First-principles data

compound & symmetry & method & anisotropic Eliashberg T_c [K] \\
\hline
PbNiLa & I41md & anisotropic Eliashberg theory in PBEsol & 2.4 \\
AuSrSi & P-6m2 & anisotropic Eliashberg theory in PBEsol & 0.9 \\
Ti3C2As & P63/mmc & anisotropic Eliashberg theory in PBEsol & 7.1 \\
HfTaTc & I4mm & anisotropic Eliashberg theory in PBEsol & 0.0 \\
hafnium monohydride & P42/mmc & anisotropic Eliashberg theory in PBEsol & 0.0 \\
BiGa5Ba5 & P-6m2 & anisotropic Eliashberg theory in PBEsol & 0.0 \\
L12 yttrium trialuminide & - & anisotropic Eliashberg theory in PBEsol & 0.0 \\
Bi2In3 & P-3m1 & anisotropic Eliashberg theory in PBEsol & 1.9 \\
L12 Pt3Mg & - & anisotropic Eliashberg theory in PBEsol & 0.6 \\
SnAlBa & P-6m2 & anisotropic Eliashberg theory in PBEsol & 3.9 \\
La3Ge & Cmcm & anisotropic Eliashberg theory in PBEsol & 5.9 \\
Pd4Tc2N & P3m1 & anisotropic Eliashberg theory in PBEsol & 1.8 \\